First-principles data

half-Heusler LuPtSb / r²SCAN / cell volume (12 atoms): 273.8 Å³
NaSnN (space group P6₃mc) / r2SCAN+rVV10 / cell volume (Z = 2): 104.4 Å³